Simulation summary

[DFT (r2SCAN)] NiAs-type nickel monoantimonide, 20 GPa: density of states N(E) averaged over approximately E_F ± 0.2 eV = 0.346 states/eV per atom, average band velocity magnitude at E_F = 7.905 10⁵ m/s, free-carrier plasma energy averaged over all directions = 6.961 eV, basal-plane Drude plasma energy ħω_p = 7.162 eV, intraband plasma frequency ω_p (E ∥ c) = 6.541 eV, direction-averaged resistivity scaling figure of merit (ρ_0λ) = 9.928 10⁻¹⁶ Ω m²
[DFT (PBEsol)] hexagonal TiCo (P-6m2, #187): density of states N(E) averaged over approximately E_F ± 0.2 eV = 1.359 states/eV per atom, average band velocity magnitude at E_F = 2.234 10⁵ m/s
[WC] (010)-oriented orthorhombic TiW surface (Cmmm, #65), 11.3 Å thick: density of states N(E) averaged over approximately E_F ± 0.2 eV = 1.378 states/eV per atom
[DFT (PBEsol)] rock-salt ScSb (Fm-3m): density of states N(E) averaged over approximately E_F ± 0.2 eV = 0.185 states/eV per atom, average band velocity magnitude at E_F = 6.923 10⁵ m/s, shear modulus (VRH average) = 38.21 GPa, modulus of elasticity (Hill average) = 97.41 GPa, single-crystal elastic constant C11 = 169.6 GPa, single-crystal elastic constant C12 = 23.30 GPa
[PBE+SOC] cubic SrLi (Pm-3m, #221): density of states N(E) averaged over approximately E_F ± 0.2 eV = 0.959 states/eV per atom, average band velocity magnitude at E_F = 5.092 10⁵ m/s
[DFT (PBE)] tetragonal TiRu2Ga (P4/mmm, #123): density of states N(E) averaged over approximately E_F ± 0.2 eV = 0.632 states/eV per atom, average band velocity magnitude at E_F = 3.833 10⁵ m/s
[DFT (r2SCAN)] hcp Cd (P63/mmc): density of states N(E) averaged over approximately E_F ± 0.2 eV = 0.200 states/eV per atom, average band velocity magnitude at E_F = 14.99 10⁵ m/s
[DFT (PBE)] WTaAl2 (P4/mmm), on the lattice of TiTaAl2: density of states N(E) averaged over approximately E_F ± 0.2 eV = 0.629 states/eV per atom, average band velocity magnitude at E_F = 4.856 10⁵ m/s
[DFT (LDA)] trigonal ordered Sn0.25Si0.75 (P3m1, #156), constrained to the GeSi3 lattice (remark: doubtful): density of states N(E) averaged over approximately E_F ± 0.2 eV = 0.089 states/eV per atom
[DFT (PBEsol)] trigonal SrAl2Ge2 (P-3m1, #164): density of states N(E) averaged over approximately E_F ± 0.2 eV = 0.123 states/eV per atom, free-carrier plasma energy averaged over all directions = 1.710 eV, intraband plasma frequency ω_p (E ∥ c) = 1.084 eV, direction-averaged resistivity scaling figure of merit (ρ_0λ) = 85.11 10⁻¹⁶ Ω m², resistivity–mean free path product in the basal plane = 67.50 10⁻¹⁶ Ω m², c-axis resistivity scaling figure of merit (ρ_0λ) = 177.9 10⁻¹⁶ Ω m²
[PW91] trigonal rhodium aluminide (RhAl) (P3m1, #156): density of states N(E) averaged over approximately E_F ± 0.2 eV = 0.690 states/eV per atom, average band velocity magnitude at E_F = 4.763 10⁵ m/s
[DFT (PBEsol)] rock salt tantalum(IV) carbide, 8 GPa: density of states N(E) averaged over approximately E_F ± 0.2 eV = 0.300 states/eV per atom, average band velocity magnitude at E_F = 9.998 10⁵ m/s, shear modulus (VRH average) = 242.2 GPa, modulus of elasticity (Hill average) = 599.5 GPa, single-crystal elastic constant C11 = 849.8 GPa, single-crystal elastic constant C12 = 145.9 GPa; vs expt.: TaC (B1, Fm-3m) at ambient pressure: shear modulus 220 GPa (300 K), C11 550 GPa (single crystal, neutron data), C12 150 GPa (single crystal, neutron data); TaC (Fm-3m) at ambient pressure: Young's modulus 560 GPa